Calculated properties

When antiferroelectric NaCN [Pmmn] is calculated with DFT (LDA), the volume of the unit cell is 85.77 Å³, the number of formula units Z is 2 and the volume per atom is 14.29 Å³.
We ran DFT (r2SCAN) on CdK2PH [P21/m] and found that its volume of the unit cell is 242.2 Å³ and its number of atoms in the cell is 10.
When GdVO4 (gadolinium vanadium oxide) [I41/amd] is calculated with revPBE+D3, the volume of the unit cell is 331.4 Å³ and the number of atoms in the cell is 24.
We ran DFT-PBEsol on Fe2GeS4 [Fd-3m] and found that its volume of the unit cell (56 atoms) is 890.6 Å³.
When AgCuZnSiTe4 [I-4] is calculated with DFT (r2SCAN), the volume of the unit cell (Z = 2) is 450.9 Å³.
We ran DFT (r2SCAN) on CoPdNi2Si8 (cobalt palladium nickel silicide) [Cm] and found that its volume of the unit cell (Z = 2) is 323.2 Å³.
When In2AlAs3 (indium aluminum arsenide) [P3m1] is calculated with SevenNet-0 (machine-learned potential), the volume of the unit cell (6 atoms) is 165.3 Å³ and the volume per atom is 27.54 Å³.
We ran DFT (r2SCAN) on La3InB (lanthanum indium boride) [Pm-3m] and found that its volume of the unit cell (5 atoms) is 152.9 Å³.
We ran SevenNet-0 (machine-learned potential) on HfTi3N4 (hafnium titanium nitride) [P4/mmm] and found that its volume of the unit cell is 81.78 Å³ and its number of formula units Z is 1.
When SnZn2Te2Se2 [P2] is calculated with hybrid DFT (HSE06), the volume of the unit cell is 204.6 Å³ and the number of formula units Z is 1.
We ran r²SCAN+rVV10 on Ge7WTe16 [I-4] and found that its volume of the unit cell (Z = 2) is 1604 Å³.
We ran DFT (r2SCAN) on Bi2S6O21 [P-1] and found that its volume of the unit cell is 783.0 Å³ and its number of atoms in the cell is 58.
When ZnCdSi2O6 [P3m1] is calculated with MACE-MPA-0 (machine-learned potential), the volume of the unit cell (10 atoms) is 106.5 Å³.
When BaRhIrSi2 (barium rhodium iridium silicide) [I-4m2] is calculated with DFT (r2SCAN), the volume of the unit cell is 205.8 Å³ and the number of atoms in the cell is 10.
We ran DFT (LDA) on InAl2AsBi2 [P3m1] and found that its volume of the unit cell (Z = 1) is 177.9 Å³.
We ran r²SCAN+D4 on C2N2S2Se [Pnma] and found that its volume of the unit cell is 543.3 Å³ and its number of formula units Z is 4.